Calculated properties

When interstitial H in Ga2SbAs in I-42d is calculated with r2SCAN+rVV10, the binding energy of one added H atom is -1.67 eV, the volume that one added H atom takes up is 17.2 Å³ and the change of the cell's net moment with one H atom added is 0.00 μB. When a H interstitial defect in Hf3Zr3Ni2 intermetallic in Amm2 is calculated with r²SCAN, the binding energy of one added H atom is 0.88 eV, the volume that one added H atom takes up is 3.3 Å³ and the change of the cell's net moment with one H atom added is 0.00 μB. We ran r²SCAN on a H interstitial defect in vanadium tungsten carbide V3WC4 in Pm-3m (remark: in a cell of 16 atoms) and found that its binding energy of one added H atom is -1.35 eV and its volume that one added H atom takes up is 3.0 Å³. When interstitial H in ZnAl2SnAs4 in I-4 is calculated with r²SCAN (remark: may include the filling of a band), the binding energy of one added H atom is -1.61 eV. When interstitial H in hcp Co in P63/mmc is calculated with r²SCAN, the binding energy of one added H atom is -0.05 eV, the volume that one added H atom takes up is 3.6 Å³, the change of the cell's net moment with one H atom added is 0.39 μB and the net moment lost on adding one H atom is -0.39 μB. When a H interstitial defect in vanadium diarsenide (VAs2) in C2/m is calculated with r²SCAN, the binding energy of one added H atom is -0.81 eV, the volume that one added H atom takes up is 4.9 Å³ and the change of the cell's net moment with one H atom added is 0.00 μB. When a H interstitial defect in osmium aluminum silicide Os2AlSi in Fm-3m is calculated with r²SCAN, the binding energy of one added H atom is -1.07 eV, the volume that one added H atom takes up is 4.0 Å³ and the change of the cell's net moment with one H atom added is 0.00 μB.